DFT results

compound & symmetry & method & result \\
\hline
Dy2Co2Al & Immm & DFT (r2SCAN) & Co-site V$_{zz}$ 1.20 ×10²¹ V/m²; (V$_{xx}$ − V$_{yy}$)/V$_{zz}$ at the Co site 0.58; abs(C$_{Q}$) for Co 12.2 MHz; highest-frequency Co NQR line 2.52 MHz; Al-site V$_{zz}$ 2.44 ×10²¹ V/m²; (V$_{xx}$ − V$_{yy}$)/V$_{zz}$ at the Al site 0.78 \\
Al$_{3}$CrSc$_{3}$Si$_{2}$ & P$\bar{6}$2m & DFT (r2SCAN) & Si-site V$_{zz}$ -1.71 ×10²¹ V/m²; (V$_{xx}$ − V$_{yy}$)/V$_{zz}$ at the Si site 0.05 \\